At the r²SCAN level, chalcopyrite cadmium tin diarsenide (ε_biax = -0.8% in the (110) plane) shows a strain energy of 1.164 meV per atom and a mean in-plane stress (negative in compression) of -0.825 GPa. According to HSE06, the (0001) facet of K4HgAs2 (R-3m, #166) (top layer K, then As, from the bulk band edges) has a surface electron affinity of 1.35 eV. According to r²SCAN, La2GaSi (Amm2, #38) has an interband ε2 at 3 eV of 15 and an interband ε2 at 5 eV of 8.1. According to r²SCAN with HSE06 band edges, the V_K defect in KBOF2 (P21/c, #14) (Wyckoff site 4e at 0.1, 0.09, 0.43, growth conditions giving the lowest defect formation energy) (remark: further charges may be stable) has a defect formation energy at mid-gap of -0.15 eV. According to a learned potential, melt-quenched amorphous Si0.62Sc0.22Al0.11Ta0.05O1.86 has a mass density ρm of 2.821 g/cm3, an atom density of 70.335 atoms/nm³ and an average coordination number of the cations of 4.401. At the r²SCAN+rVV10 level, ottemannite ditin trisulfide (600 K) shows a frequency below which phonons contribute 50% of κL of 48 cm^-1 and a frequency below which phonons contribute 90% of κL of 124 cm^-1. At the r²SCAN+rVV10 level, Rb2GdErS4 (P-3m1, #164) shows an n-type DOS effective mass of 1.2 m_0, an effective density of states at the conduction band edge at 300 K of 3.2e+19 cm⁻³, an energy of the next same-spin conduction band above the lowest conduction band of 0.04 eV, an effective mass (holes) of 1.1 m_0, a valence-band density-of-states effective mass of 3.6 m_0 and a hole effective density of states (Nv) at 300 K of 1.7e+20 cm⁻³. According to r²SCAN+U, a random alloy of Sr2V0.5Fe0.5O4 (I4/mmm) has a mixing enthalpy of -49.3 meV per atom, an alloy interaction parameter of -1.379 eV per shared site, a net spin magnetic moment per atom of 0.00 μB per atom, a D_calc of 5.15 g/cm3 and a unit-cell volume increase over the Vegard value of 1.6 %. At the PET-OMat-S (machine-learned potential) level, the (001) facet of Nb2Sn3 (Cmce, #64) (7.1 Å thick film) shows a surface energy of 1.29 J/m2. At the r²SCAN level, VRu2Pd (P4/mmm) shows a magnitude of the Ru quadrupole coupling constant of 11.2 MHz, a highest nuclear quadrupole resonance frequency of ruthenium of 3.35 MHz, a Vzz(Pd) of -1.14 ×10²¹ V/m², a ηQ(Pd) of 0.00, a magnitude of the Pd quadrupole coupling constant of 18.2 MHz and a highest nuclear quadrupole resonance frequency of palladium of 5.45 MHz. At the HSE06 level, Ta6C5 (C2/m, #12) (ε_biax = -2% in the (001) plane) shows an average volume per atom of 11.6 A^3/atom. According to mBEEF, Sr2AsBr (R-3m, #166) (ε_biax = +1.2% in the (0001) plane) has an average volume per atom of 34.5 A^3/atom. According to r²SCAN, Co2FeRhSe6 (R3, #146) has a magnetic moment at the Fe site of 1.48 μB. According to r²SCAN, La3MnC3 (Cmcm, #63) has a number of electrons in occupied 5d states per La atom of 2.0, a number of electrons in occupied 4f states per La atom of 0.2, a mean energy of the filled lanthanum 4f states measured from the Fermi level of -2.05 eV, a number of electrons in occupied 3d states per Mn atom of 5.7, a mean energy of the filled manganese 3d states measured from the Fermi level of -2.68 eV and a number of electrons in occupied 2p states per C atom of 3.2. At the r²SCAN level, the (100) facet of Ca7Ni4Sn13 (P4/m, #83) (top layer a half layer of Ca, then Ca and Sn) shows a work function φ of 3.09 eV. According to HSE06, α-tungstic oxide (P4/nmm, #129) has a computed energy gap of 1.76 eV. Experimentally, WO3 (P21/c) has a band gap of 2.75 eV.